Simulation summary

- Mn₂Fe₂Ni₇Pt₅ in No. 121: PET-OMat-S (machine-learned potential) cell volume V 411.8 Å³, number of atoms in the cell 32
- Cs₂HgSnSe₄ in No. 82: DFT-LDA cell volume V (16 atoms) 533.6 Å³
- NaYS₂ in No. 166: SevenNet-0 (machine-learned potential) unit cell volume (hexagonal axes) 276.6 Å³, number of atoms in the cell 12
- Mg₃Nb₆O₁₁ in No. 164: r2SCAN meta-GGA unit cell volume (Z = 1) 236.6 Å³, volume per atom 11.83 Å³
- WOI₄ in No. 87: vdW-DF2 volume of the unit cell (Z = 2) 423.4 Å³
- MgHgGe2As4 in I-4: r2SCAN+D3(BJ) volume of the conventional unit cell 393.1 Å³, number of formula units Z 2
- Li₂HoSbS₄ in No. 10: r2SCAN meta-GGA unit-cell volume (8 atoms) 162.6 Å³
- Fe₅Co₄Rh in No. 123: r2SCAN meta-GGA unit cell volume (Z = 1) 118.3 Å³, volume per atom 11.83 Å³
- Tl₃TaTeS₃ in No. 160: r2SCAN+rVV10 conventional cell volume (hexagonal axes, 24 atoms) 728.4 Å³, volume per atom 30.35 Å³
- CsCa₂W₂ReO₁₂ in No. 15: r2SCAN meta-GGA unit cell volume (72 atoms) 1089 Å³
- Fe₂Ti₃V(PO₄)₆ in No. 1: r2SCAN+U unit-cell volume 441.7 Å³, number of formula units Z 1
- BaCu₂O₂ in No. 141: rigid-ion Morse (force field) (remark: doubtful: it relaxed to a cell whose proportions differ from the given one's by over 8%) unit cell volume (20 atoms) 321.1 Å³, volume per atom 16.05 Å³
- PtSbAs in No. 198: r2SCAN+rVV10 unit cell volume 242.6 Å³, number of formula units Z 4
- Hf₃Zr₂N₅ in No. 71: DFT (PBEsol) volume of the conventional unit cell 230.8 Å³, number of formula units Z 2
- KC₄ON₃H₂ in No. 14: r2SCAN+rVV10 volume of the unit cell (Z = 4) 581.2 Å³
- Cd₃Zn₃S₂Se₄ in No. 156: SevenNet-0 (machine-learned potential) conventional cell volume (Z = 1) 305.6 Å³
- YGa₃ in No. 221: DFT (PBEsol) cell volume 74.40 Å³, number of atoms in the cell 4, volume per atom 18.60 Å³
- Pd₃PtIn₄ in No. 6: PET-MAD-S 1.6 (machine-learned potential) unit-cell volume 146.1 Å³, number of atoms in the cell 8, volume per atom 18.26 Å³
- ordered W₀.₅Mo₀.₅Si in No. 187: r2SCAN meta-GGA volume of the conventional unit cell 59.17 Å³, number of atoms in the cell 4
- Ca₅Pt₄Au in No. 123: r2SCAN meta-GGA conventional cell volume (Z = 1) 213.7 Å³, volume per atom 21.37 Å³
- NiS₂ in No. 186: r2SCAN+D3(BJ) unit cell volume 96.67 Å³, number of formula units Z 2
- HfZrTiN₃ in No. 44: PET-OMat-S (machine-learned potential) unit cell volume 134.8 Å³, number of atoms in the cell 12
- CsCl-type IrAl: r2SCAN meta-GGA volume of the conventional unit cell (Z = 1) 26.83 Å³
- TaNb₂MoCo₈ in No. 156: PET-OMat-S (machine-learned potential) cell volume V 150.1 Å³, number of formula units Z 1
- Ir₃Pt₂Ag in No. 8: DFT (PBEsol) unit-cell volume (12 atoms) 176.5 Å³
- TaIr₂ in No. 65: r2SCAN meta-GGA cell volume V 183.5 Å³, number of atoms in the cell 12, volume per atom 15.29 Å³
- Ca₃Tl₂Cd in No. 164: PET-OMAD-S (machine-learned potential) volume of the unit cell (Z = 1) 164.6 Å³, volume per atom 27.44 Å³
- Hf₄TiSnC₄ in No. 186: r2SCAN meta-GGA volume of the unit cell 279.8 Å³, number of formula units Z 2
- LiZn₂AlSe₄ in No. 121: r2SCAN meta-GGA cell volume V 365.2 Å³, number of atoms in the cell 16, volume per atom 22.82 Å³
- MoSiC₂ in No. 115: SCAN unit cell volume 46.80 Å³, number of formula units Z 1
- NaGaAs in No. 12: DFT (PBEsol) unit-cell volume 276.1 Å³, number of formula units Z 4
- Ti₂MoC₂O in No. 194: DFT (PBEsol) volume of the conventional unit cell (Z = 2) 117.5 Å³